Formula  Symmetry  Method  Result
monoclinic Ga5N3As2  Cm  DFT-r2SCAN  unit cell volume 304.7 Å³; number of atoms in the cell 20
fcc Au  -  rSCAN  unit-cell volume (4 atoms) 70.97 Å³; volume per atom 17.74 Å³
HfCu4Al  F-43m  DFT-PBEsol  conventional cell volume 322.2 Å³; number of formula units Z 4
tetragonal TiNbCu3  I4mm  DFT-PBEsol  volume of the conventional unit cell (Z = 2) 136.5 Å³
rhombohedral Sb4Te3  R-3m  r2SCAN+rVV10  conventional cell volume (hexagonal axes) 1352 Å³; number of atoms in the cell 42
monoclinic MgCdMn2O4  Pm  MACE-MPA-0 (machine-learned potential)  unit cell volume 114.6 Å³; number of formula units Z 1
chalcopyrite CuGaSe2  I-42d  rev-vdW-DF2  cell volume V 357.0 Å³; number of atoms in the cell 16
trigonal HoRh2P2  P-3m1  DFT-r2SCAN  unit cell volume (Z = 1) 84.45 Å³; volume per atom 16.89 Å³
trigonal Sr2CaAg3  P-3m1  DFT-r2SCAN  unit-cell volume (12 atoms) 338.0 Å³
hexagonal ScAl2B6  P6/mmm  DFT-HSE06  volume of the unit cell 80.10 Å³; number of atoms in the cell 9; volume per atom 8.900 Å³
SnSiO4  P21/c  MACE-MPA-0 (machine-learned potential)  conventional cell volume 121.6 Å³; number of formula units Z 2
LaPt2Cu  Cmmm  PET-OMat-S (machine-learned potential)  cell volume V 149.0 Å³; number of atoms in the cell 8
PbGe  F-43m  PET-OMat-S (machine-learned potential)  unit cell volume 268.2 Å³; number of atoms in the cell 8
monoclinic Rb2CuAgZn2Se4  C2/m  PET-MAD-S 1.6 (machine-learned potential)  unit cell volume 538.7 Å³; number of formula units Z 2; volume per atom 26.94 Å³
rhombohedral perovskite CsGeI3  -  PET-OMAD-S (machine-learned potential)  volume of the conventional unit cell (hexagonal axes, 15 atoms) 610.1 Å³; volume per atom 40.67 Å³
Na2SiO3  Cmc21  LAK  unit cell volume 301.7 Å³; number of atoms in the cell 24